{"formula": "rhombohedral SrCaTeSe", "sg": "R3m", "case": "electrons", "xc": "r²SCAN with spin–orbit coupling", "Seebeck coefficient at 300 K (doping 1e+18 per cm³) [μV/K]": -490, "Seebeck coefficient at 300 K (doping 1e+19 per cm³) [μV/K]": -294, "Seebeck coefficient at 300 K (doping 1e+20 per cm³) [μV/K]": -120, "Seebeck coefficient at 300 K (doping 1e+21 per cm³) [μV/K]": -30}
{"formula": "brownmillerite Sr2ScGaO5", "case": "electrons", "xc": "r²SCAN with spin–orbit coupling", "Seebeck coefficient at 300 K (doping 1e+18 per cm³) [μV/K]": -398, "Seebeck coefficient at 300 K (doping 1e+19 per cm³) [μV/K]": -208, "Seebeck coefficient at 300 K (doping 1e+20 per cm³) [μV/K]": -66}
{"formula": "Na2SnO3", "sg": "C2/c", "case": "holes", "xc": "r²SCAN with spin–orbit coupling", "remark": "The holes are so heavy that they may hop rather than move in bands, which the calculation assumes", "Seebeck coefficient at 300 K (doping 1e+18 per cm³) [μV/K]": 872, "Seebeck coefficient at 300 K (doping 1e+19 per cm³) [μV/K]": 674, "Seebeck coefficient at 300 K (doping 1e+20 per cm³) [μV/K]": 476, "Seebeck coefficient at 300 K (doping 1e+21 per cm³) [μV/K]": 280}
{"formula": "Ba(AsF6)2", "sg": "P1", "case": "holes", "xc": "r²SCAN with spin–orbit coupling", "remark": "The holes are so heavy that they may hop rather than move in bands, which the calculation assumes", "Seebeck coefficient at 300 K (doping 1e+18 per cm³) [μV/K]": 825, "Seebeck coefficient at 300 K (doping 1e+19 per cm³) [μV/K]": 626, "Seebeck coefficient at 300 K (doping 1e+20 per cm³) [μV/K]": 428, "Seebeck coefficient at 300 K (doping 1e+21 per cm³) [μV/K]": 226}
{"formula": "rhombohedral MgIn2Se4", "sg": "R-3m", "case": "electrons", "xc": "HSE06 with spin–orbit coupling", "Seebeck coefficient at 300 K (doping 1e+18 per cm³) [μV/K]": -248, "Seebeck coefficient at 300 K (doping 1e+19 per cm³) [μV/K]": -91, "Seebeck coefficient at 300 K (doping 1e+20 per cm³) [μV/K]": -24}
{"formula": "monoclinic In2ThBr6", "sg": "C2/c", "case": "holes", "xc": "r²SCAN with spin–orbit coupling", "Seebeck coefficient at 300 K (doping 1e+18 per cm³) [μV/K]": 693, "Seebeck coefficient at 300 K (doping 1e+19 per cm³) [μV/K]": 495, "Seebeck coefficient at 300 K (doping 1e+20 per cm³) [μV/K]": 297, "Seebeck coefficient at 300 K (doping 1e+21 per cm³) [μV/K]": 94}
{"formula": "Ba2CaPd3O6", "sg": "Fmmm", "case": "holes", "xc": "r²SCAN with spin–orbit coupling", "Seebeck coefficient at 300 K (doping 1e+18 per cm³) [μV/K]": 710, "Seebeck coefficient at 300 K (doping 1e+19 per cm³) [μV/K]": 512, "Seebeck coefficient at 300 K (doping 1e+20 per cm³) [μV/K]": 313, "Seebeck coefficient at 300 K (doping 1e+21 per cm³) [μV/K]": 108}
{"formula": "hexagonal Zr2NiP2", "sg": "P63/mmc", "case": "holes", "xc": "r²SCAN with spin–orbit coupling", "remark": "The undoped crystal's own electrons and holes change the coefficient by 10 μV/K or more up to 10²¹ per cm³ at 300 K, up to 10²¹ at 600 K and up to 10²¹ at 900 K, and the second set's often at heavier doping and lower temperature too. Those values, of which some even have their sign reversed, hang on the overlap, and on giving electrons and holes the same relaxation time. r2SCAN can close a real gap. HSE06 gives these bands no gap", "Seebeck coefficient at 300 K (doping 1e+18 per cm³) [μV/K]": -12, "Seebeck coefficient at 300 K (doping 1e+19 per cm³) [μV/K]": -12, "Seebeck coefficient at 300 K (doping 1e+20 per cm³) [μV/K]": -10}